First-principles data

DFT (r2SCAN) gives TbPtSn (Pnma, no. 62) an E_form of -1.18 eV per atom. AM05 gives Mg2Rh4AlSi (P4/mmm, no. 123) (remark: doubtful: it includes the strain energy of another functional's geometry) an E_form of -0.82 eV per atom.